DFT results

Task: estimate the GGA-PBEsol result for cubic Cr$_3$PtN (Pm-3m) (remark: not the ground state; doubtful).
Answer: cell volume 54.35 Å³, number of atoms in the cell 5 and volume per atom 10.87 Å³